First-principles data

Formula  Space group  Functional  Result
LiZnSeH  No. 166  PET-OMAD-S (machine-learned potential)  unit cell volume (hexagonal axes) 375.6 Å³; number of atoms in the cell 24; volume per atom 15.65 Å³
NiIr2Cu  No. 99  DFT (r2SCAN)  unit cell volume 50.80 Å³; number of atoms in the cell 4